Calculated properties

Calculations on Ba2IrO4 in I4/mmm with LDA yield a cell volume (14 atoms) of 203.4 Å³.
Calculations on Mn5Co6Ge in Immm with r2SCAN yield a volume of the conventional unit cell of 275.5 Å³ and a number of atoms in the cell of 24.
Calculations on CsNiGe2Te6 in P312 with r2SCAN+rVV10 yield a conventional cell volume (Z = 1) of 356.2 Å³.
Calculations on AgAlSe2 in P42/m with r2SCAN yield a unit cell volume of 240.2 Å³, a number of formula units Z of 2 and a volume per atom of 30.02 Å³.
Calculations on Co6Ga4SnGe3 in C2 with PBEsol (remark: doubtful: it relaxed to a cell whose proportions differ from the given one's by over 8%) yield a unit cell volume (28 atoms) of 372.0 Å³.
With Stillinger-Weber (force field), we obtain for Cd3STe2 in Imm2 a unit-cell volume (12 atoms) of 367.9 Å³ and a volume per atom of 30.66 Å³.
Calculations on U3RuRh2Sn3 in P-6 with PBEsol yield a unit cell volume (9 atoms) of 180.5 Å³.
Calculations on BaAlAu2Ga in I-4m2 with PET-OMat-S (machine-learned potential) yield a unit cell volume of 237.5 Å³, a number of atoms in the cell of 10 and a volume per atom of 23.75 Å³.